Formula & Space group & Functional & Result \\
\hline
Zr3SeS & Cmcm & B3PW91 & unit cell volume (Z = 4) 435.5 Å³ \\
Li2ZnSiTe4 & I-42m & r²SCAN+rVV10 & unit cell volume 454.2 Å³; number of formula units Z 2 \\
AgAl5 & C2/m & EAM (force field) & unit cell volume (Z = 2) 199.5 Å³ \\
SrHg2F6 & Immm & r²SCAN & unit cell volume 267.7 Å³; number of formula units Z 2 \\
Cu2ZnI4 & I-42m & BLYP & unit cell volume (14 atoms) 498.4 Å³ \\
stannite-type CuZn2InS4 & - & r²SCAN & unit cell volume 325.9 Å³; number of formula units Z 2 \\
Ca4PdO6 & R-3c & r²SCAN & unit cell volume (hexagonal axes) 834.2 Å³; number of formula units Z 6 \\
In3Al2P3Sb2 & R3m & PET-OMat-S+D3(BJ) (machine-learned potential) & unit cell volume (hexagonal axes) 802.5 Å³; number of atoms in the cell 30 \\
KSrNbTaO6 & F-43m & GGA-PBEsol & unit cell volume 510.1 Å³; number of atoms in the cell 40 \\
GaAlNP & Pmn2_1 & GGA-PBEsol & unit cell volume (Z = 2) 121.2 Å³; volume per atom 15.15 Å³ \\
Cd6BeNiCr16S32 & Cm & r²SCAN & unit cell volume (112 atoms) 2099 Å³ \\
In3Se4 & P-3m1 & r²SCAN+rVV10 & unit cell volume (Z = 3) 534.7 Å³ \\
SnSi7 & P-4m2 & r²SCAN & unit cell volume 173.6 Å³; number of formula units Z 1; volume per atom 21.71 Å³ \\
fluorite-type Al2Cu & - & PET-MAD-S 1.6 (machine-learned potential) & unit cell volume 191.3 Å³; number of formula units Z 4; volume per atom 15.94 Å³ \\
SnHg2Se2Te & Immm & MACE-MPA-0 (machine-learned potential) & unit cell volume 323.8 Å³; number of atoms in the cell 12; volume per atom 26.99 Å³ \\
SnMo4S3Se7 & P3m1 & DFT-LDA & unit cell volume (15 atoms) 294.5 Å³ \\